Simulation summary

Compound & Symmetry & Functional & Cell volume [Å³] & Number of formula units Z \\
\hline
Ga3 In1 P4 & Pm-3m, #221 & HSE06 & 142.7 & 1 \\